CoZnP2O7 (P2_1/c) / r2SCAN+U / isochoric heat capacity (50 K) 26 J/(mol K) / isochoric heat capacity (100 K) 75 J/(mol K) / isochoric heat capacity (200 K) 141 J/(mol K) / isochoric heat capacity (298 K) 180 J/(mol K) / isochoric heat capacity (600 K) 238 J/(mol K) / isochoric heat capacity (1000 K) 258 J/(mol K)
PtCo5Rh2Ru2 (C2/m) / PBEsol+DMFT / electronic heat capacity coefficient γ 80.85 mJ/(mol K²)
CaB2O4 (calcium metaborate) (P2_1/c) / a learned potential, harmonic, at constant volume, on a structure that the potential relaxed and DFT didn't / harmonic heat capacity at 298 K by a learned potential 94.5 J/(mol K); vs lab value: CaB2O4 (orthorhombic): heat capacity = 103.9 J/(mol K) (298 K)
Pd2VTa (P4mm) / PBEsol+DMFT / electronic heat capacity coefficient γ 13.048 mJ/(mol K²)
HfTi5 (P-62m) / DFT (r2SCAN) / energy above hull 39 meV/atom / cohesive energy 4.93 eV/atom / states at Fermi level 0.89 per eV per atom / unenhanced Sommerfeld coefficient 12.60 mJ/(mol K²) / density 6.37 g/cm³ / formation energy with spin-orbit coupling 0.028 eV/atom
Fe13Si2 (C2/m) / DFT (r2SCAN) / energy above hull 0.0 meV/atom / cohesive energy 4.80 eV/atom / states at Fermi level 0.52 per eV per atom / unenhanced Sommerfeld coefficient 18.4 mJ/(mol K²) / density 7.53 g/cm³
TiIrGe (P63/mmc) / PBEsol+DMFT / electronic heat capacity coefficient γ 4.395 mJ/(mol K²)
AgCoCaSi2 (I-4m2) / PBEsol+DMFT / electronic heat capacity coefficient γ 16.160 mJ/(mol K²)
Cu5O2(AsO4)2 (P-1) / harmonic phonons in HSE06 (with PBEsol+U's Born charges) / vibrational entropy at 298 K by HSE06 352 J/(mol K) / harmonic heat capacity at 298 K by HSE06 316 J/(mol K) / ratio of the lowest phonon gap's upper edge to its lower (1 if there is no gap) by HSE06 1.02 / highest phonon at Γ without the LO shift by HSE06 870 cm⁻¹ / most imaginary phonon (negative, or 0 if there is none) by HSE06 0 cm⁻¹ / lowest optical phonon at Γ (negative if imaginary) by HSE06 66 cm⁻¹
GaZnPd2La (I-4m2) / DFT (r2SCAN) / energy above hull 55 meV/atom / cohesive energy 4.02 eV/atom / states at Fermi level 0.54 per eV per atom / unenhanced Sommerfeld coefficient 6.40 mJ/(mol K²) / density 8.21 g/cm³
Au2BaO4 (I4_1/a) / DFT (r2SCAN) / vibrational entropy (50 K) 20.3 J/(mol K) / vibrational entropy (100 K) 57.4 J/(mol K) / vibrational entropy (200 K) 121.8 J/(mol K) / vibrational entropy (298 K) 172.9 J/(mol K) / vibrational entropy (600 K) 280.0 J/(mol K) / vibrational entropy (1000 K) 366.1 J/(mol K)
Ni4HfAs2 (P4_2/mnm) / DFT (r2SCAN) / energy above hull 12 meV/atom / cohesive energy 4.89 eV/atom / states at Fermi level 0.84 per eV per atom / unenhanced Sommerfeld coefficient 13.93 mJ/(mol K²) / density 10.26 g/cm³ / formation energy with spin-orbit coupling -0.504 eV/atom